According to r2SCAN meta-GGA, Ta₆Au₃N₂ (space group C2/m, #12) has an incompressibility of 219 GPa.
According to r2SCAN+rVV10, CaLa₂YSb₄ (space group P2/m, #10) has an elastic stiffness constant C46 of 18.6 GPa.